Compound	Space group	Theory	Remark	Result
GeCO4	#4	PBE+D3	-	conventional cell volume 126.9 Å³; number of atoms in the cell 12
Cu3Pb	#59	PBEsol	-	conventional cell volume (Z = 2) 121.7 Å³; volume per atom 15.22 Å³
Ba2SmMgN3	Pnma	r2SCAN	-	conventional cell volume (Z = 4) 533.4 Å³
BeMg2Te2Se	#8	PBEsol	-	conventional cell volume 649.7 Å³; number of formula units Z 4
Sc3Ti3Ru2Al4	#139	PET-MAD-S 1.6 (machine-learned potential)	-	conventional cell volume 402.2 Å³; number of atoms in the cell 24; volume per atom 16.76 Å³
Cd4As3P5	#3	PET-OMAD-S (machine-learned potential)	-	conventional cell volume (12 atoms) 273.7 Å³
AgCuTl2S4	#121	HSE06	-	conventional cell volume 382.9 Å³; number of formula units Z 2
Cr4Zn2CS	#164	HSE06	not the ground state; doubtful: the cell isn't fully relaxed	conventional cell volume (8 atoms) 111.3 Å³; volume per atom 13.91 Å³